formula & space group & case & theory & result \\
\hline
intermetallic ScHfCo2Al4 & Amm2, #38 & Co(2p) photoemission peak, reference: CoTe2, in space group 164 & DFT (r2SCAN) & binding energy below the Fermi energy 777.86 eV; core-level shift -0.20 eV; initial-state component of the XPS chemical shift -0.10 eV; screening contribution to the core-level shift -0.10 eV \\
Ca2Pd3Ge & R-3m & Pd 3d5/2 core level & hybrid DFT (HSE06) & binding energy below the Fermi energy 334.36 eV \\
ScAgAl & P-6m2 & Ag 3d5/2 core level & hybrid DFT (HSE06) & binding energy below the Fermi energy 366.76 eV \\
Y2Mo3Si4 (yttrium molybdenum silicide) & P2_1/c, #14 & Mo(3d) photoemission peak, reference: molybdenum, in space group 229 & DFT (r2SCAN) & binding energy below the Fermi energy 227.51 eV; core-level shift -0.39 eV; initial-state component of the XPS chemical shift -0.20 eV; screening contribution to the core-level shift -0.19 eV \\
Heusler YPd2Sb & - & Y(3d5/2) photoemission peak & hybrid DFT (HSE06) & binding energy below the Fermi energy 155.56 eV \\
Ca6In2O (calcium indium oxide) & Fm-3m, #225 & O(1s) photoemission peak & hybrid DFT (HSE06) & binding energy below the Fermi energy 529.83 eV \\
Ti4ON3 & Pm-3m, #221 & Ti(2p) photoemission peak, reference: titanium, in space group 194 & DFT (r2SCAN) & binding energy below the Fermi energy 454.67 eV; core-level shift 0.87 eV; initial-state component of the XPS chemical shift 1.09 eV; screening contribution to the core-level shift -0.22 eV \\
Ti7TaC8 (titanium tantalum carbide) & Fm-3m, #225 & C(1s) photoemission peak, reference: graphite, in space group 194 & DFT (r2SCAN) & binding energy below the Fermi energy 281.68 eV; core-level shift -2.72 eV; initial-state component of the XPS chemical shift -1.31 eV; screening contribution to the core-level shift -1.41 eV \\